rhombohedral intermetallic CaMgCu2 in No. 166 | r2SCAN | 400–700 nm absorption cross section per volume of a sphere in water in the small-particle limit: 36 μm²/μm³ | 700–1350 nm absorption cross section per volume of a sphere in water in the small-particle limit: 4.9 μm²/μm³
monoclinic copper mercury thallium telluride (CuHgTlTe3) in No. 8 | r2SCAN | crystal density: 7.197 g cm⁻³ | mean distance to the closest neighbouring atom: 2.669 Å | lattice constant a: 15.03 Å | length of lattice vector b: 4.521 Å | lattice parameter c: 6.386 Å | interaxial angle β in the conventional cell: 115.1 deg